## InAsS4 (I-4)
r2SCAN+rVV10 with HSE06 band edges results
n-type Fermi-level limit below the conduction band edge: 0.45 eV

## Ba3Si2B6O16 (P-1)
r2SCAN with HSE06 band edges results
remark: only lower bounds
n-type Fermi-level limit below the conduction band edge: 2.27 eV